First-principles data

Ti$_2$HfSi$_2$ [#139] by PET-OMat-S (machine-learned potential) → volume of the unit cell (10 atoms) 165.1 Å³
In$_6$Zr [#225] by MS-PBEl → volume of the unit cell (28 atoms) 707.4 Å³